Calculated properties

Ni3Zn3Al [R-3m] was studied in rev-vdW-DF2, where its cell volume V (hexagonal axes, Z = 3) equals 276.7 Å³.
Pb4Se3Te [P4mm] was studied in rev-vdW-DF2, where its cell volume V equals 246.3 Å³ and its number of formula units Z equals 1.
Sn2GeS2Se4 [P3m1] was studied in rVV10, where its cell volume V (Z = 1) equals 222.7 Å³.
MgHg2Zn3Se6 [P3m1] was studied in LDA, where its cell volume V (12 atoms) equals 292.7 Å³ and its volume per atom equals 24.39 Å³.
potassium niobium oxide (KNbO3) [P4mm] was studied in PET-MAD-S 1.6 (machine-learned potential), where its cell volume V (5 atoms) equals 65.32 Å³.
ZrNi2P2 [P-3m1] was studied in r²SCAN, where its cell volume V equals 71.50 Å³ and its number of formula units Z equals 1.
Within MEAM (force field), hcp manganese metal is found to have a cell volume V of 24.95 Å³ and a number of atoms in the cell of 2.
Within r²SCAN+rVV10, BeGeSb2 [I-42d] is found to have a cell volume V (Z = 4) of 401.3 Å³.